DFT results

TiNbMoAl (P4mm) was studied in TM, where its density of states within about 0.2 eV of the Fermi level equals 0.506 states/eV per atom and its mean Fermi velocity equals 2.826 10⁵ m/s.
Within HSE06, orthorhombic CuTlLi$_{2}$Cl$_{4}$ (Cmcm) is found to have a theoretical band gap of 2.99 eV.
Within r2SCAN+rVV10 with HSE06 band edges, the Rb$_{2}$S$_{3}$(010) [Cmc2$_{1}$]/ZnGa$_{2}$S$_{4}$(100) [I-4] heterointerface is found to have a valence offset (film less substrate) of 0.833 eV and a conduction offset (film less substrate) of -0.344 eV.
In on Sr's site in SrIn2O4 (Pnma) was studied in DD-RSH-CAM (remark: further charges may be stable), where its transition level above valence band (+1/0) equals 3.79 eV, its transition level below conduction band (+1/0) equals 0.81 eV, its transition level above valence band (0/-1) equals 3.95 eV and its transition level below conduction band (0/-1) equals 0.65 eV.
a-Ge$_{7}$Si$_{40}$Te$_{53}$ was studied in r2SCAN with HSE06's shift (remark: a learned potential made the glass), where its refractive index at 1550 nm equals 3.175.
monoclinic VTaTi$_{4}$(001) (C2/m) was studied in r²SCAN, where its surface energy equals 2.25 J/m².
Within r2SCAN+rVV10 with HSE06 band edges, Fm-3m Rb2Se(111) on Pnma LaGaO3(110) is found to have a valence offset (film less substrate) of 3.04 eV and a conduction offset (film less substrate) of 0.169 eV.
Within GLLB-SC, C2H8IN (C2/m) (at 3 GPa) is found to have a mean electron effective mass of 0.77 electron masses.
Al5InP2As4 (P3m1) was studied in r²SCAN, where its formation energy equals -0.60 eV per atom.
the a-Ti$_{0.7}$Nb$_{0.3}$O$_{2.15}$/GaAs insulator-semiconductor interface was studied in r2SCAN with hybrid band edges (remark: a learned potential made the glass; this method failed its lab check), where its electron barrier equals 0.665 eV and its hole barrier equals 3.15 eV.
Within r2SCAN+rVV10, monoclinic BeSiAsP(010) (Cc) is found to have a surface ionization energy of 5.63 eV.
Zn3CdSe4 (Amm2) was studied in HSE06 (remark: without LO-TO splitting), where its highest zone-center phonon frequency equals 222 cm⁻¹.